DFT results

[DFT (r2SCAN)] Li2MgTa2Nb2O8 (Pm), (001) slab: surface energy = 1.1 J/m2
[r2SCAN+rVV10] Cs2PaPu2Se6 (C2/m): net magnetic moment = 0.0 μB/atom